Simulation summary

crystal  symmetry  case  theory  remark  result
Sc2Ni3IrSi4  P-4m2  -  DFT-r2SCAN  metallic, and in good metals electrons carry most of the heat  bulk over shear modulus 2.24; longitudinal sound speed 6.41 km/s; transverse sound speed 3.39 km/s; mean sound speed 3.79 km/s; Debye temperature 468 K; minimum lattice thermal conductivity 1.3 W/(m K)
V4O5(PO4)2  P1  -  r2SCAN+U  -  lead of the lowest order, collinear or not, over parallel spins 0.0 meV per magnetic atom
CsNaMgTe2  C2/m  -  r2SCAN+rVV10  -  energy of formation -1.2 eV per atom
In3Ga3Al4P6As4  Cm  on the lattice of In3Ga3Al4P6Sb4  DFT-HSE06  -  calculated smallest direct gap 1.145 eV
SbB2O4F  P32  calculated at 300 K  DFT-r2SCAN  -  lattice thermal conductivity within one 100 nm grain (a) 1.4 W/(m K); lattice thermal conductivity within one 100 nm grain (b) 1.4 W/(m K); lattice thermal conductivity within one 100 nm grain (c) 3.0 W/(m K)
Nd(SO4)(OH)  P21/c  -  DFT-r2SCAN  -  elastic constant (C11) 151 GPa; elastic constant (C12) 45.2 GPa; elastic constant (C13) 80.8 GPa; elastic constant (C22) 163 GPa; elastic constant (C23) 65.5 GPa; elastic constant (C33) 108 GPa
GaIn2Sb3  P3m1  -  DFT-PBEsol  without LO-TO splitting  top optical phonon 204 cm⁻¹
Zn2SnSiAs4  I-42m  -  DFT-r2SCAN  -  rms displacement along one axis at 0 K (Zn) 0.047 Å; rms displacement along one axis at 0 K (Sn) 0.038 Å; rms displacement along one axis at 0 K (Si) 0.049 Å; rms displacement along one axis at 0 K (As) 0.041 Å
Mg2V2O7  C2/c  calculated at 600 K  DFT-r2SCAN  -  median free path (heat carriers) 2.0 nm; median speed (heat carriers) 2.5 km/s; median lifetime (heat carriers) 0.98 ps
BiSb3SeTe5  Cm  -  rVV10  -  lowest optical phonon at the zone centre (negative if imaginary) 33.63 cm⁻¹
Ba2CmMoO6  P-1  -  r2SCAN+U shifted to the HSE06 gap  -  refractive index at 589 nm (at 40° from b) 2.44; refractive index at 589 nm (at 52° from c) 2.45; refractive index at 589 nm (at 37° from a) 2.71
LaAsP4  P21/m  at 600 K  DFT-r2SCAN  -  lattice thermal conductivity within one 100 nm grain (a) 1.0 W/(m K); lattice thermal conductivity within one 100 nm grain (b) 2.0 W/(m K); lattice thermal conductivity within one 100 nm grain (c) 1.6 W/(m K)
YCuO3  Pbcm  -  GW (G₀W₀@r2SCAN)  -  quasiparticle weight at valence top 0.70; quasiparticle weight at conduction bottom 0.68
La2Ni3AlSn4  P-4m2  -  DFT-r2SCAN  -  field gradient Vzz (La) 5.54 ×10²¹ V/m²; field gradient's asymmetry (La) 0.49; quadrupole coupling size (La) 27.6 MHz; highest NQR line (La) 5.77 MHz; field gradient Vzz (Al) -1.47 ×10²¹ V/m²; field gradient's asymmetry (Al) 0.00
Te  Pnnm  -  r2SCAN+rVV10  -  mean Bader charge (Te) 0.00 e
BaAu3Cd2  Pnma  (2 1 0) slab  DFT-r2SCAN  -  surface energy 0.7 J/m²
GdMgAg  P-62m  -  DFT-r2SCAN  -  resistivity times mean free path along worst axis 40.4 ×10⁻¹⁶ Ω m²
LaCu2  P6/mmm  -  DFT-r2SCAN  -  mean phonon frequency (La) 86 cm-1; mean phonon frequency (Cu) 126 cm-1
K2CrNpTe4  P2/m  -  r2SCAN+rVV10  -  magnetisation 0.31 T; spin polarisation at Fermi level 100 %
Gd3ONSe2  C2/m  (2 0 -1) slab, outermost layer O, subsurface Gd, from the bulk band edges  DFT-r2SCAN  -  surface electron affinity 2.9 eV
Ba5Sb3  P63/mcm  (0001) slab  DFT-r2SCAN  may be polar  surface energy 0.5 J/m²
Zn2SnSe4  I-4  substitutional lead on the tin site (PbSn), sublattice concentration 1/5  DFT-r2SCAN  -  lattice constant a 5.640 Å; lattice constant c 11.35 Å; mean distance from the doped site to its 4 nearest neighbours 2.656 Å; change in volume per atom 0.565 %
Y3AlVS7  P63  -  r2SCAN shifted to the HSE06 gap  -  refractive index at 589 nm (across c) 2.61; refractive index at 589 nm (along c) 2.66
YbBO3  C2/c  -  DFT-r2SCAN  -  calculated band gap 0.8 eV
LaSc2Ga3  P4/mmm  -0.8% biaxial strain in the (001) plane  DFT-PBEsol  -  volume 20 Å³ per atom
Sm2Co(SO4)2(TeO3)2  P-1  -  r2SCAN+U  -  highest phonon frequency 1223 cm-1; highest longitudinal phonon frequency at gamma 1222 cm-1; mean phonon frequency 422 cm-1; Debye temperature of the mean phonon frequency 809 K; widest phonon gap 204 cm-1; zero point energy 78.4 meV/atom
AgCd2TeO6  P1  -  DFT-r2SCAN  -  electron mass (at 18° from [1−10]) 4.4 m_e; electron mass (at 20° from [110]) 5.6 m_e
TiMo2Al  F-43m  -  DFT-r2SCAN  -  interband ε2 (3 eV) 25; interband ε2 (5 eV) 10
AuInO2  R-3m  -  DFT-r2SCAN  -  vibrational free energy (50 K) 53 meV/atom; vibrational free energy (100 K) 50 meV/atom; vibrational free energy (200 K) 35 meV/atom; vibrational free energy (298 K) 11 meV/atom; vibrational free energy (600 K) -99 meV/atom; vibrational free energy (1000 K) -301 meV/atom
IrBiP  P21/c  free holes  HSE06 with spin–orbit coupling  -  Seebeck coefficient at 300 K (doping 1e+18 per cm³) 522 μV/K; Seebeck coefficient at 300 K (doping 1e+19 per cm³) 327 μV/K; Seebeck coefficient at 300 K (doping 1e+20 per cm³) 147 μV/K; Seebeck coefficient at 300 K (doping 1e+21 per cm³) 32 μV/K
AgCd2GaSe2S2  Cm  -  DFT-r2SCAN  -  Frohlich coupling (hole) 0.94; Frohlich coupling (electron) 0.46
HfTi5Al3  P63/mcm  -  DFT-r2SCAN  -  states at the Fermi level per eV per atom of its element (Hf 5d) 0.85; states at the Fermi level per eV per atom of its element (Ti 3d) 1.40; states at the Fermi level per eV per atom of its element (Al 3p) 0.19